SrCaZnAsP [Cmc21] by DFT-r2SCAN → C11 125 GPa, C12 39.5 GPa, C13 26.5 GPa, C22 96.0 GPa, C23 34.2 GPa, C33 67.5 GPa
trigonal ordered Sr0.25Ca0.75Cu [P3m1, no. 156] by r2SCAN+rVV10 → C11 64.6 GPa, C12 30.2 GPa, C13 15.9 GPa, C33 37.2 GPa, C44 9.1 GPa, C14 0.2 GPa
monoclinic GeSbS [C2/m, no. 12] by r2SCAN+rVV10 → C11 47.4 GPa, C12 7.5 GPa, C13 14.0 GPa, C22 152 GPa, C23 7.6 GPa, C33 34.8 GPa
orthorhombic Sn2AlInBa3 [Imm2, no. 44] by DFT-r2SCAN → C11 75.7 GPa, C12 15.4 GPa, C13 17.7 GPa, C22 54.7 GPa, C23 18.2 GPa, C33 62.7 GPa
Ni4Pd [Immm] by DFT-r2SCAN → C44 130 GPa, C55 69.6 GPa, C66 129 GPa
monoclinic MoGaO3 [C2/c, no. 15] by r2SCAN+U → C11 231 GPa, C12 179 GPa, C13 101 GPa, C22 219 GPa, C23 93.6 GPa, C33 196 GPa
tetragonal Cu2PdMn [P4/mmm, no. 123] by DFT-r2SCAN → C11 209 GPa, C12 124 GPa, C13 124 GPa, C33 193 GPa, C44 96.7 GPa, C66 80.9 GPa
orthorhombic Mo6TaTi [Amm2, no. 38] by DFT-r2SCAN → C44 72.8 GPa, C55 136 GPa, C66 74.4 GPa
rhombohedral AlCu2Ba [R-3m, no. 166] by DFT-r2SCAN → C11 126 GPa, C12 42.2 GPa, C13 17.7 GPa, C33 92.5 GPa, C44 8.8 GPa, C14 -3.5 GPa
monoclinic Au2Ca5 [C2/c, no. 15] by DFT-r2SCAN → C44 19.3 GPa, C55 18.3 GPa, C66 5.9 GPa, C15 -0.9 GPa, C25 -0.9 GPa, C35 -0.7 GPa
ZrPtSn [F-43m] by DFT-r2SCAN → C11 228 GPa, C12 106 GPa, C44 77.4 GPa
Zr2Fe2Si2C [C2/m] by DFT-r2SCAN → C46 -3.6 GPa